r2SCAN+rVV10 run on TlGdOSe (P4/nmm) finished: distance between the nearest gadolinium and oxygen atoms = 2.25 angstrom, distance between the nearest thallium and selenium atoms = 3.20 angstrom
r2SCAN+U run on La2NiMnO6 (P21/m, no. 11) finished: formation enthalpy = -2.81 eV/atom
r2SCAN run on Ti3Co4Ga (R-3m, no. 166) finished: resistivity–mean free path product along the worst axis = 31.4 ×10⁻¹⁶ Ω m², transport spin polarization = 100 %
HSE06 run on Na8Fe2O7 (P21/c, no. 14) finished: largest unsigned sphere-projected magnetic moment among iron sites = 3.75 μ_B, largest unsigned sphere-projected magnetic moment among oxygen sites = 0.20 μ_B
rVV10 run on Pt2Se3Te (Pm), neutral Se vacancy (site 3 of 3), 24-atom cell finished: density of states N(E) averaged over approximately EF ± 0.4 eV = 0.397 states/eV per atom
LAK run on hexagonal ZrO (P-62m, no. 189), -0.8% uniaxial strain along [1-100] finished: calculated bandgap = 0.00 eV
r2SCAN run on NiAsP (P21/c, no. 14) finished: formation enthalpy = -0.34 eV/atom
r2SCAN run on Hf3GeC2 (P63/mmc) finished: phonon-limited resistivity at 300 K along the most conductive direction (r2SCAN) = 16.70 uOhm cm, r2SCAN electrical resistivity anisotropy ratio (max/min) = 1.37, r2SCAN electron-phonon resistivity at 77 K in the Ziman approximation = 2.99 uOhm cm, phonon-limited (1/ρ)(dρ/dT) at T = 300 K from r2SCAN = 0.384 % per K, Drude relaxation time at 300 K (r2SCAN) = 11.2 fs, ħω_p (r²SCAN) = 4.88 eV
HSE06 run on AuInS2 (Pccm, no. 49) finished: calculated monolayer band gap = 3.66 eV
r2SCAN+rVV10 run on hexagonal titanium(10-11) on cubic titanium cobalt antimonide (110) finished: shortest interatomic distance across the interface = 2.31 angstrom, interface dipole Δ = 0.04 eV
r2SCAN run on FeNi2Zn (Pmmm, no. 47) finished: colour parameter L* = 80, redness (a*) = 1, b* value = -1, chroma in the CIE L*a*b* colour space = 2
r2SCAN+rVV10 run on Rb2KPuBr6 (P21/c, no. 14) finished: n-type DOS effective mass = 20 mₑ, electron effective density of states (Nc) at 300 K = 2.3e+21 cm⁻³, energy separation to the next conduction band of the same spin = 0.00 eV, spin splitting between the conduction band edges = 1.67 eV, effective hole mass for density of states calculations = 22 mₑ, effective density of states in the valence band at 300 K = 2.6e+21 cm⁻³
HISS run on NpSeO5, sheet finished: calculated bandgap = 4.76 eV
r2SCAN run on MgHfZnGa (Pmmm) finished: mean Bader basin volume V_Bader of Mg = 6.0 Å3, mean Bader basin volume V_Bader of Hf = 17.7 Å3, mean Bader basin volume V_Bader of Zn = 21.6 Å3, mean Bader basin volume V_Bader of Ga = 24.0 Å3
r2SCAN+rVV10 run on HgInCl (I4/mmm, no. 139) finished: density of states N(E) averaged over approximately EF ± 0.4 eV = 0.082 states/eV per atom
r2SCAN run on Sr2Pd4InSn3 (P-4m2, no. 115) finished: colour parameter L* = 86, redness (a*) = -3, b* value = 20, chroma in the CIE L*a*b* colour space = 20
r2SCAN run on Mg6AgAl (I4/mmm, no. 139) (remark: metallic, and in good metals electrons carry most of the heat) finished: K/G = 2.48, compressional wave velocity = 5.07 km/s, transverse speed of sound = 2.59 km/s, vm = 2.91 km/s, Debye temperature (ΘD) = 316 K, lower limit of lattice thermal conductivity = 0.76 W/m-K
PBEsol run on CsNaMg2As2 (P4mm, no. 99) finished: Debye temperature derived from elastic moduli = 200.6 K
r2SCAN run on LaScAg (P4/nmm) finished: σ_abs/V for a small spherical nanoparticle in water at λ = 400–700 nm = 22 μm²/μm³, σ_abs/V for a small spherical nanoparticle in water at λ = 700–1350 nm = 5.7 μm²/μm³
r2SCAN run on RbTlO2 (R-3m) finished: Fröhlich α (electrons) = 1.27, conduction-band polaron binding energy = 65 meV, electron effective mass including polaronic renormalisation = 0.39 mₑ, average LO phonon energy = 51 meV
r2SCAN+rVV10 run on cubic strontium sulfide (100) on tetragonal nickel fluoride (100) finished: work of interfacial separation = 0.405 J m⁻², shortest interatomic distance across the interface = 2.52 angstrom, interface dipole Δ = -0.931 eV
HSE06 run on NbOBr3 (P-421m) finished: ε_inf = 4.37, refractive index (RI) = 2.09, birefringence Δn = 0.048, reflectance R (hν < Eg) = 0.124, electronic contribution to the polarizability = 16.4 Å³ per formula unit
DD-RSH-CAM run on Sr2GaSiP (P21/m, no. 11), point defect V_Si (remark: further charges may be stable) finished: (+2/+1) charge transition level above the VBM = 0.37 eV, (+2/+1) charge transition level below the CBM = 0.05 eV, (+1/0) charge transition level above the VBM = 0.41 eV, (+1/0) charge transition level below the CBM = 0.01 eV
r2SCAN+rVV10 run on tetragonal copper dialuminide (211) on chalcopyrite-type CuPN2(110) (remark: this method failed a lab check: work of separation) finished: work of interfacial separation = 2.30 J m⁻²